First-principles data

Task: estimate the DFT (r2SCAN) result for Gd3RhAl3Ge2 (P-62m).
Answer: g(EF) 0.29 per eV per atom

Task: estimate the DFT (r2SCAN) result for EuFe4P12 (Im-3).
Answer: g(EF) 0.22 per eV per atom

Task: estimate the DFT (r2SCAN) result for Y2ZrNi9 (R-3m, no. 166).
Answer: g(EF) 0.90 per eV per atom

Q: What does DFT (r2SCAN) give for BaGaSn (P63/mmc, no. 194)?
A: The g(EF) is 0.44 per eV per atom.

Task: estimate the DFT (r2SCAN) result for Ni5Pt6Sb (Immm, no. 71).
Answer: g(EF) 0.80 per eV per atom

Task: estimate the DFT (r2SCAN) result for La6CoNiAg2 (R-3, no. 148).
Answer: g(EF) 1.06 per eV per atom

Task: estimate the r2SCAN+rVV10 result for Sn6As2TeS3 (C2/m, no. 12).
Answer: g(EF) 0.37 per eV per atom

Q: What does r2SCAN+U give for Ca2FeO4 (I4/mmm, no. 139)?
A: The g(EF) is 0.086 per eV per atom.

Q: What does DFT (r2SCAN) give for ScZr2Zn (Immm, no. 71)?
A: The g(EF) is 0.88 per eV per atom.

Task: estimate the DFT (r2SCAN) result for Ag3Mg4F12 (Im-3).
Answer: g(EF) 0.80 per eV per atom

Task: estimate the DFT (r2SCAN) result for SrIrIn3 (P21/m).
Answer: g(EF) 0.44 per eV per atom

Q: What does DFT (r2SCAN) give for La2Pt4AuGa3 (P-4m2, no. 115)?
A: The g(EF) is 0.35 per eV per atom.

Task: estimate the DFT (r2SCAN) result for Hf3Fe4Ge4 (Immm, no. 71).
Answer: g(EF) 0.41 per eV per atom

Q: What does DFT (r2SCAN) give for Ti6Zn5Ga (Cmmm, no. 65)?
A: The g(EF) is 0.62 per eV per atom.

Task: estimate the DFT (r2SCAN) result for Sr2MgPt4In3 (P-4m2).
Answer: g(EF) 0.45 per eV per atom

Q: What does DFT (r2SCAN) give for ZrTi3N (Pm-3m, no. 221)?
A: The g(EF) is 0.85 per eV per atom.